Calculations on hexagonal Co (0001)/cubic Cs₂SnCl₆ (111) with r²SCAN+rVV10 yield a minimum atom–atom distance between film and substrate of 2.38 Å and an interface dipole potential of 1.16 eV.

With r2SCAN, we obtain for TaNb₂O₆ (P4₂/mnm, #136) a partial DOS of Ta 5d states at EF per eV and Ta atom of 0.32, a partial DOS of Nb 4d states at EF per eV and Nb atom of 0.73 and a partial DOS of O 2p states at EF per eV and O atom of 0.054.